Simulation summary

With the RPA on the rivals' mixture (on r²SCAN's orbitals), we obtain for Mg2CdO3 (P-3m1) an energy relative to the competing phase assemblage in the random-phase approximation of 60 meV atom⁻¹.